crystal & symmetry & theory & result \\
\hline
CsBa2IO6 & R-3 & DFT (r2SCAN) & volume of the unit cell (hexagonal axes, Z = 3) 557.7 Å³; volume per atom 18.59 Å³ \\
D019 Fe3Ga & P63/mmc & DFT (PBEsol) & cell volume V 92.56 Å³; number of formula units Z 2 \\
CsKSb₂SSe₃ & P1 & DFT (r2SCAN) & cell volume 295.7 Å³; number of formula units Z 1 \\
LaCeTeF₄ & R3m & hybrid DFT (HSE06) & volume of the conventional unit cell (hexagonal axes, 21 atoms) 374.4 Å³ \\
B2 cesium bromide & - & rSCAN & unit cell volume (2 atoms) 80.57 Å³ \\
CrB-type zirconium monosilicide & - & DFT (PBEsol) & unit cell volume 137.9 Å³; number of formula units Z 4 \\
Ni₄Cu₃Ge & Pmma & DFT (r2SCAN) & cell volume V (16 atoms) 177.6 Å³ \\
Na₂CaNpBr₈ & P2/m & r2SCAN+U & cell volume 401.8 Å³; number of formula units Z 1 \\